With r²SCAN+rVV10, we obtain for rubidium silver zinc chloride (RbAgZn2Cl6) in C2/c, no. 15 a nearest-neighbour bond length d(Zn–Cl) of 2.21 Å, a nearest-neighbour bond length d(Ag–Cl) of 2.46 Å and a nearest-neighbour bond length d(Rb–Cl) of 3.24 Å.
Calculations on TiO2 in I-42d with r²SCAN yield an ion-clamped dielectric constant of 4.03, a lowest Γ-point optical vibrational wavenumber of 16 cm^-1 and a highest phonon frequency at Γ with the non-analytical term correction of 987 cm^-1. Experiment gives TiO2 (rutile, P42/mnm) an electronic permittivity of 7.33 (low temperature).